DFT results

| Crystal | Symmetry | Case | Functional | (−1/+1) defect level above the top of the valence band [eV] | (−1/+1) defect level below the bottom of the conduction band [eV] |
|---|---|---|---|---|---|
| Ba2AsSe3Br | Pnma, orthorhombic | substitutional lanthanum on the barium site, direct coordinates 0.16 0.25 0.69, Wyckoff symbol 4c | r²SCAN+rVV10 with HSE06 band edges | 1.94 | 0.65 |